Computed values

Sn2Ba3P4 [C2/c]; r2SCAN+rVV10 shifted to the HSE06 gap; theoretical onset energy in excess of the band gap E_g 0.02 eV; direct absorption onset at α = 10 μm⁻¹ 1.60 eV; absorption coefficient at 589 nm from direct transitions 23 per μm; maximum theoretical PV efficiency for a 0.5-micrometer-thick absorber (direct absorption only) 11.4 %
MnTiGe [P-62m], Mn and Ti on each other's sites, charge: 0; r2SCAN; E_f (close antisite pair) 1.32 eV
CeYbS3 [Cmcm], (011) surface, ending in S over S, S and Ce2Yb2; r2SCAN; surface energy per unit area 0.57 J/m2
FeSrIO6 [P312]; r2SCAN shifted to the HSE06 gap; refractive index n (λ → ∞) 1.84; ε_∞ 3.40; 589 nm refractive index 1.88; zero-frequency electronic birefringence Δn(0) 0.103; double refraction for 589 nm light 0.120; Abbe value 30
AlPtNb [P63/mmc]; r2SCAN; color coordinate L* 83; CIELAB a* -1; b* coordinate in CIELAB colour space 4; C* 4
CdZnZr4C [P-1]; r2SCAN; density 6.887 g/cm3; ⟨d_NN⟩ 2.380 Å; a 6.095 Å; b 6.789 Å; c-axis length 7.047 Å; average distance from the C site to its 6 nearest neighbors 2.288 Å
AlCuNi2 [Fm-3m]; EAM (force field) (remark: without LO-TO splitting); top zone-centre optical mode 292 cm⁻¹
PdIrZrSc [F-43m]; r2SCAN; bare plasma frequency ω_pl 4.75 eV; √⟨v_F²⟩ 5.06 ×10⁵ m/s; ρ_0λ product 11.7 ×10⁻¹⁶ Ω m²